DFT results

Q: What does PET-OMAD-S (machine-learned potential) give for Al4N3P in Cm?
A: The conventional cell volume (Z = 2) is 202.0 Å³.

Q: What does r2SCAN+D4 give for tungsten(IV) oxide in R3m, #160?
A: The conventional cell volume (hexagonal axes) is 103.4 Å³, the number of atoms in the cell is 9 and the volume per atom is 11.49 Å³.

Task: estimate the PET-OMat-S (machine-learned potential) result for Ti3SiO8 in C2/m, #12.
Answer: conventional cell volume (24 atoms) 239.7 Å³

Q: What does r2SCAN+rVV10 give for Y2MgTe4 in Fd-3m?
A: The conventional cell volume is 1945 Å³ and the number of formula units Z is 8.